DFT results

Cu7Ge (Fm-3m), +2.25% shear strain between [110] and [001] | WC | calculated band gap 0.00 eV
C14H15Cl2N3Zn (P-1, triclinic) | HSE | calculated band gap 1.97 eV
CrRu2Ge (P4/mmm, tetragonal) | HSE | calculated band gap 0.00 eV
SnGe3Se4 (Pmn21, orthorhombic) | HSE | calculated band gap 0.81 eV
MnYBaO4 (Pnma, orthorhombic) | HSE | calculated band gap 1.99 eV
K5NaO3 (C2/m) | HSE | calculated band gap 1.95 eV
HgSb4S8 (C2/c, monoclinic), cell and ions relaxed in r2SCAN+rVV10 | G0W0 from HSE06 | calculated band gap 1.90 eV [lab value: band gap 1.6 eV (295 K, p-type)]
GeSi3O8 (P3221, trigonal) | GW (G0W0 from r²SCAN) | calculated band gap 8.85 eV
NiFe2W (P4/mmm, tetragonal), (001) biaxial strain, ε = +1.6% | DFT-LDA | calculated band gap 0.00 eV
TlAuPuSe3 (Cmcm) | HSE | calculated band gap 0.21 eV
TaYO4 (I41md, tetragonal), (1 1 0) slab, 4.9-Å-thick slab | HSE | calculated band gap 5.95 eV [lab value: bulk TaYO4 (phase not stated): optical gap 5.0 eV (luminescence excitation spectrum)]
AsF4 (P1, triclinic), 3 GPa | DD-r²SCANH+SOC | calculated band gap 8.42 eV
Ti2LiNa3F12 (P-421c, tetragonal) | r²SCAN | calculated band gap 5.54 eV
AlCd2LiTe4 (I-42m, tetragonal) | PBE0 | calculated band gap 3.00 eV
TaZr3Se8 (R-3m, rhombohedral), 2D sheet, 1 layer thick | r²SCAN+rVV10 | calculated band gap 0.00 eV
TlAgBaCl6 (P312) | HSE | calculated band gap 2.40 eV
ScGe, (001) film, about 10 Å thick, with Zr for the outermost Sc | GGA-PBEsol | calculated band gap 0.00 eV
Mn12Sm2P7 (P-6, hexagonal) | r²SCAN (remark: 4f levels left out) | calculated band gap 0.00 eV
PtN2 (Pa-3), -0.8% biaxial strain in the (001) plane | HSE | calculated band gap 2.76 eV
BaGeAs2O8 (C2/m), +1.6% biaxial strain in the (001) plane, other dimensions held | HSE | calculated band gap 4.77 eV
BeCu3LiSi2SeS6 (Cc, monoclinic) | HSE | calculated band gap 1.86 eV
LaAs2 (Cc, monoclinic) | HSE | calculated band gap 1.05 eV
CoSr3NaO6 (R-3c, rhombohedral) | HSE | calculated band gap 2.15 eV
Sc2TeS2 (Immm) | HSE | calculated band gap 1.52 eV
Hg4GeS6 (Cc, monoclinic) | HSE | calculated band gap 1.13 eV
C6H5N5 (Cc, monoclinic) | HSE | calculated band gap 4.12 eV
GaMn6HfGe5 (P6mm, hexagonal) | r²SCAN | calculated band gap 0.00 eV
Lu4CNO2 (I4/mmm, tetragonal) | GGA-PBEsol | calculated band gap 0.00 eV
ruarsite (RuAsS) | HSE | calculated band gap 1.59 eV [lab value: optical gap 1.2 eV (arsenopyrite type, 298 K, approximate, diffuse reflectance)]
W2S3Te (Cm, monoclinic), 2D sheet, 3 ML | HISS | calculated band gap 0.00 eV
SnInTe (R-3m, rhombohedral), 2D sheet, 1 layer thick | HSEsol | calculated band gap 0.78 eV
CeRbCsBr6 (P-31c, trigonal) | HSE | calculated band gap 2.61 eV